DFT results

r2SCAN+rVV10 run on AuSbSe (Pmn2_1, no. 31) finished: density of electronic states at εF = 0.19 per eV per atom
DFT (LDA) run on Hf2S3Se (P21/m), sheet, 2 layers finished: surface EA = 5.41 eV
DFT-HSE06 run on Cu2WO4 (P-1, no. 2), H_i finished: (+/0) donor level above the valence band = 1.20 eV, donor ionization energy (+/0) = 1.14 eV, acceptor ionization energy (0/−) = 2.02 eV, (0/−) acceptor level below the conduction band = 0.32 eV
r2SCAN+SOC run on KHgSb (P63/mmc) (remark: The undoped crystal's own electrons and holes change the coefficient by 10 μV/K or more up to 10¹⁸ per cm³ at 300 K, up to 10²⁰ at 600 K and up to 10²⁰ at 900 K, and the second set's often at heavier doping and lower temperature too. Those values, of which some even have their sign reversed, hang on the gap, and on giving electrons and holes the same relaxation time. r2SCAN usually makes a gap too narrow. HSE06 gives these bands a gap of 0.29 eV) finished: ratio of electrical conductivity to relaxation time at 300 K without doping = 0.14 ×10¹⁸ per Ω m s, ratio of electrical conductivity to relaxation time at 600 K without doping = 1.7 ×10¹⁸ per Ω m s, ratio of electrical conductivity to relaxation time at 900 K without doping = 4.6 ×10¹⁸ per Ω m s